Simulation summary

Ta2Ag (I4/mmm); BEEF-vdW; density of states within about 0.2 eV of the Fermi level 0.636 states/eV per atom; mean Fermi velocity 5.269 10⁵ m/s
Ba2N (R-3m), (10-11) surface, 10.1 Å film; DFT (PBEsol); density of states within about 0.2 eV of the Fermi level 0.550 states/eV per atom
L12 PdCu3 (Pm-3m), uniaxial strain ∥ [110]: +1.5%; OFR2 (remark: doubtful: the k-mesh, or the interpolation on it, may be too coarse); density of states within about 0.2 eV of the Fermi level 0.377 states/eV per atom; mean Fermi velocity 6.948 10⁵ m/s
TaNbMoAl (P4mm); DFT (PBEsol); density of states within about 0.2 eV of the Fermi level 0.648 states/eV per atom; mean Fermi velocity 3.484 10⁵ m/s; shear modulus (Hill average) 77.25 GPa; Young's modulus (Hill average) 204.3 GPa; elastic constant C11 270.1 GPa; elastic constant C12 156.9 GPa
Ni3N2 (R-3c), with the lattice vectors of Cr3N2; DFT (r2SCAN); density of states within about 0.2 eV of the Fermi level 1.049 states/eV per atom
YGa (Cmcm), -2% uniaxial strain along [100]; DFT-LDA; density of states within about 0.2 eV of the Fermi level 0.891 states/eV per atom; mean Fermi velocity 2.933 10⁵ m/s
Zr2AuAg (Pmm2), with the lattice vectors of Zr2AuZn; hybrid DFT (HSE06); density of states within about 0.2 eV of the Fermi level 0.828 states/eV per atom; mean Fermi velocity 3.807 10⁵ m/s
ZrVNi2Ge4 (P4mm), on the lattice of ZrTiNi2Ge4; DFT-LDA; density of states within about 0.2 eV of the Fermi level 0.883 states/eV per atom; largest spin moment on one atom 0.000 μB
MgLaNi2Al2 (P-3m1), with the lattice vectors of MgLaNi2Ga2; DFT-LDA; density of states within about 0.2 eV of the Fermi level 0.655 states/eV per atom
(110)-oriented RuIrCuAl surface (P4mm), thickness t = 6.1 Å; DFT (r2SCAN); density of states within about 0.2 eV of the Fermi level 0.934 states/eV per atom
CdAgBi (P6_3mc), with the lattice vectors of SrAgBi; DFT (r2SCAN); density of states within about 0.2 eV of the Fermi level 0.244 states/eV per atom
Sc2FeCo (P4/mmm); rMS-RPBEl (remark: doubtful: the run may have ended in a false, metastable or unconverged electronic or spin state); density of states within about 0.2 eV of the Fermi level 0.832 states/eV per atom; mean Fermi velocity 3.257 10⁵ m/s; largest spin moment on one atom 0.315 μB
(110)-oriented AuZn4Ga surface (P4/mmm), thickness t = 4.8 Å; hybrid DFT (HSE06) (remark: doubtful); density of states within about 0.2 eV of the Fermi level 0.339 states/eV per atom
FeCoNi2 (Pmmm); DFT (PBEsol); density of states within about 0.2 eV of the Fermi level 0.865 states/eV per atom; mean Fermi velocity 2.924 10⁵ m/s; spin polarisation near the Fermi level -63.99 %; largest spin moment on one atom 2.603 μB
δ-AuSn; DFT-LDA; density of states within about 0.2 eV of the Fermi level 0.315 states/eV per atom; mean Fermi velocity 11.43 10⁵ m/s
PtTa2S2Se4 (C2/m), two-dimensional (2D) nanosheet, 2-layer stack; rev-vdW-DF2; density of states within about 0.2 eV of the Fermi level 0.167 states/eV per atom
IrRh (R-3m); DFT-LDA; density of states within about 0.2 eV of the Fermi level 1.103 states/eV per atom; mean Fermi velocity 6.271 10⁵ m/s; Drude plasma energy (mean over directions) 9.986 eV; Drude plasma energy (in the basal plane) 10.12 eV; Drude plasma energy (along c) 9.711 eV; resistivity times mean free path, ρλ (mean over directions) 3.554 10⁻¹⁶ Ω m²
Sc3S4 (Cmmm); SCAN; density of states within about 0.2 eV of the Fermi level 0.268 states/eV per atom
NiAs-type ScTe (P63/mmc), +3% uniaxial strain along [11-20], other dimensions held; DFT-LDA; density of states within about 0.2 eV of the Fermi level 0.822 states/eV per atom; energy relative to the unstrained cell 7.277 meV/atom; uniaxial stress, positive in tension 3.014 GPa
(100)-oriented Ti3PdAl2 surface (Cmmm), thickness t = 5.7 Å; hybrid DFT (HSE06); density of states within about 0.2 eV of the Fermi level 0.649 states/eV per atom
InB3P3As (Cm), +0.5% (001) biaxial strain; DFT (PBEsol); density of states within about 0.2 eV of the Fermi level 0.058 states/eV per atom; energy relative to the unstrained cell 0.422 meV/atom; mean in-plane stress, positive in tension 1.007 GPa
TaRh2Zn (P4/mmm); r²SCAN+SOC; density of states within about 0.2 eV of the Fermi level 0.724 states/eV per atom; mean Fermi velocity 4.426 10⁵ m/s
ScNbCN (P-6m2); DFT (r2SCAN); density of states within about 0.2 eV of the Fermi level 0.337 states/eV per atom
HfZrSe2Te2 (P2/m); DFT-LDA; density of states within about 0.2 eV of the Fermi level 0.242 states/eV per atom